Calculated properties

Compound	Space group	System	Theory	Remark	Result	observed
intermetallic Mn4NiAl5	P4/mmm	-	PET-OMat-S (machine-learned potential)	-	volume 13 Å³ per atom	-
InSnBi	I41md	-	r²SCAN with the coupling to phonons	-	Sommerfeld coefficient γ in r2SCAN 6.76 mJ/(mol K²)	-
tantalum niobium gallium carbide TaNbGaC	P6_3mc	-	DFT (r2SCAN)	-	mean Bader basin volume (Ta) 13.8 Å³; mean Bader basin volume (Nb) 13.6 Å³; mean Bader basin volume (Ga) 18.8 Å³; mean Bader basin volume (C) 11.0 Å³	-
amorphous Si0.79Al0.11B0.1O1.895	-	-	r²SCAN+rVV10	a learned potential made the glass; the cells have voids	harmonic heat capacity (100 K) 0.269 J/(g K); harmonic heat capacity (150 K) 0.421 J/(g K); harmonic heat capacity (200 K) 0.550 J/(g K); harmonic heat capacity (250 K) 0.659 J/(g K); harmonic heat capacity (300 K) 0.751 J/(g K); harmonic heat capacity (400 K) 0.893 J/(g K)	-
InSbO3	R-3	-	r²SCAN+rVV10	-	energy above hull 59 meV/atom; cohesive energy 4.42 eV/atom; density 5.68 g/cm³; formation energy with spin-orbit coupling -1.614 eV/atom	-
intermetallic CaPd2Bi2	P2_1/m	-	hybrid DFT (HSE06)	-	computed band gap with spin-orbit coupling 0.00 eV	CaPd2Bi2 (CaBe2Ge2 type, P4/nmm): band gap = 0 eV (a metal, no gap)
potassium rhodium sulfide K2RhS2	Immm	-	r²SCAN shifted to the HSE06 gap	-	refractive index at 589 nm (along a) 0.34; refractive index at 589 nm (along b) 2.42; refractive index at 589 nm (along c) 2.00	-
Ag2MnF5	C2/c	-	r²SCAN+U and HSE06	-	highest polar longitudinal frequency 619 cm-1	-
barium aluminum fluoride Ba3AlF9	Pnma	-	DFT (r2SCAN)	-	energy of formation -4.1 eV per atom	-
strontium tin sulfide SrSnS2	Pmn2_1	(100) surface plane, 6.2 Å thick film	HISS	doubtful: it includes the strain energy of another functional's geometry	surface energy 0.8 J/m²	-
intermetallic Cr4Al3	I4/mmm	-	DFT (r2SCAN)	doubtful	volume 13 Å³ per atom	-
barium iridium platinum antimonide Ba2IrPt3Sb4	P-4m2	-	DFT (r2SCAN)	-	states at Fermi level with spin-orbit coupling 0.56 per eV per atom	-
thallium copper tin telluride Tl2Cu2SnTe4	Ibam	(100) surface plane	r²SCAN+rVV10	-	surface energy 0.3 J/m²	-
rhombohedral Al2O3 (01-12)/AlGaN2 (010) [wurtzite (10-10)] heterojunction	-	-	r²SCAN+rVV10 with HSE06 band edges	-	valence offset (film less substrate) -1.56 eV; conduction offset (film less substrate) 2.25 eV	-
MgNiAl6Nb2V6O32	R3	-	hybrid DFT (HSE06)	-	computed band gap with spin-orbit coupling 2.46 eV	-
WRe3S6Te2	P3m1	-	HSE12s	-	computed band gap 0.0 eV	-
YNiP	P-6m2	-	DFT (r2SCAN)	-	resistivity times mean free path along worst axis 15.9 ×10⁻¹⁶ Ω m²	-
bismuth indium sulfide BiIn3S6	P2_1/m	(10-1) surface plane, top layer S, then In and S, from the bulk band edges	r²SCAN+rVV10	-	surface ionization energy 6.2 eV	-
intermetallic Y3Pd3CdIn2	Amm2	-	PET-OMat-S (machine-learned potential)	-	energy of formation -0.8 eV per atom	-
intermetallic CaZrIr	P4/nmm	-	DFT (r2SCAN)	-	plasma frequency 3.26 eV; rms Fermi velocity 2.86 ×10⁵ m/s; resistivity times mean free path 14.7 ×10⁻¹⁶ Ω m²; lowest plasma frequency 1.95 eV; highest plasma frequency 3.75 eV; resistivity times mean free path along best axis 11.2 ×10⁻¹⁶ Ω m²	-
iridium zinc aluminum boride Ir5Zn2AlB2	P4/mbm	-	DFT (r2SCAN)	metallic, and in good metals electrons carry most of the heat	bulk over shear modulus 2.28; longitudinal sound speed 5.18 km/s; transverse sound speed 2.72 km/s; mean sound speed 3.04 km/s; Debye temperature 390 K; minimum lattice thermal conductivity 1.1 W/(m K)	-
Cs3SbF6	R3	-	SevenNet-l3i5 (machine-learned potential)	-	lowest optical phonon at the zone centre (negative if imaginary) 54.10 cm⁻¹	-
Bi2O2S	C2/c	-	DFT (r2SCAN)	-	gap slope with pressure -204 meV/GPa; computed gap slope with log volume 4.29 eV; computed least direct gap slope with log volume 2.97 eV; hydrostatic bulk modulus 21.1 GPa	-
Re3Ge	P-6m2	-	a learned potential, on a structure that the potential relaxed and DFT didn't	-	volume by a learned potential, on a structure that it relaxed and DFT didn't 14.56 Å³ per atom; formation energy by a learned potential, on a structure that it relaxed and DFT didn't 0.097 eV per atom; energy above rivals by a learned potential, on a structure that it relaxed and DFT didn't 105 meV per atom	-